* zinc-blende GaSb in F-43m: PBEsol unit cell volume (8 atoms) 228.3 Å³, volume per atom 28.53 Å³